First-principles data

When electrons in BaMgF4 (Cmc21) is calculated with r2SCAN + SOC, the Seebeck coefficient (1e+18 cm⁻³ doping, 600 K) is -504 μV K⁻¹, the Seebeck coefficient (1e+19 cm⁻³ doping, 600 K) is -309 μV K⁻¹ and the Seebeck coefficient (1e+20 cm⁻³ doping, 600 K) is -132 μV K⁻¹.